DFT results

Q: What does HSE06 hybrid DFT give for Si substituting for Zr paired with Sr substituting for Zr in monoclinic O2Zr (remark: the host may rearrange around Si_Zr–Sr_Zr(0); the host may rearrange around Sr_Zr(0); a level of Si_Zr–Sr_Zr may be missing)?
A: The binding energy for (Si(Zr)–Sr(Zr))^0 from Si(Zr)^0 + Sr(Zr)^0 (energy released on pairing) is 1.49 eV.